When CsTaTe3 in P63/mmc is calculated with r2SCAN, the cell volume is 373.7 Å³ and the number of atoms in the cell is 10.
We ran AM05 on SrPd2SnP in I4mm and found that its conventional cell volume is 200.5 Å³, its number of atoms in the cell is 10 and its volume per atom is 20.05 Å³.
We ran r2SCAN on Ti3Pd5 in P4/mmm and found that its cell volume is 122.8 Å³ and its number of formula units Z is 1.
When alpha-iron is calculated with PBEsol, the conventional cell volume (2 atoms) is 21.65 Å³.
When C24H28N2O4 in C2/c is calculated with r²SCAN+D3(BJ), the unit cell volume is 2082 Å³ and the number of atoms in the cell is 232.
We ran PET-MAD-S 1.6 (machine-learned potential) on vacancy-ordered double perovskite cesium hafnium iodide and found that its cell volume V is 1609 Å³, its number of atoms in the cell is 36 and its volume per atom is 44.69 Å³.
We ran MACE-MPA-0 (machine-learned potential) on chromium monocarbide in Fm-3m and found that its volume of the conventional unit cell (8 atoms) is 64.84 Å³ and its volume per atom is 8.105 Å³.
We ran PBE on WMoC2 in Pmm2 and found that its volume of the conventional unit cell is 41.77 Å³ and its number of formula units Z is 1.
We ran PBEsol on Zn3HfSnO7 in I4mm and found that its volume of the conventional unit cell is 304.6 Å³ and its number of atoms in the cell is 24.
We ran r2SCAN on LiGaSeS in I2_12_12_1 and found that its unit cell volume (Z = 4) is 344.8 Å³.
We ran rigid-ion Morse (force field) on Ca2TiSnO6 in Pmm2 (remark: doubtful) and found that its volume of the unit cell (10 atoms) is 121.9 Å³.
We ran SCAN on Ga3AlP3Sb in P3m1 and found that its unit cell volume is 179.5 Å³ and its number of formula units Z is 1.
We ran r2SCAN on LaNi2Ga2 in P4/nmm and found that its conventional cell volume is 173.3 Å³ and its number of formula units Z is 2.
When K4RhSbCl12 in P4/mmm is calculated with r²SCAN+rVV10, the conventional cell volume is 465.8 Å³ and the number of formula units Z is 1.
We ran LDA on Mg3Cd2HgS6 in P3m1 and found that its volume of the conventional unit cell (12 atoms) is 282.1 Å³ and its volume per atom is 23.51 Å³.
When Ba2TiPbO6 in Fm-3m is calculated with SevenNet-l3i5 (machine-learned potential), the conventional cell volume (Z = 4) is 589.5 Å³ and the volume per atom is 14.74 Å³.